When orthorhombic RbCu2I3 in Cmcm, orthorhombic is calculated with r2SCAN+rVV10, the volume is 33.1 A^3/atom.
We ran PET-OMat-S+D3(BJ) (machine-learned potential) on tetragonal YScAl2N4 in P4mm, tetragonal and found that its volume is 10.9 A^3/atom.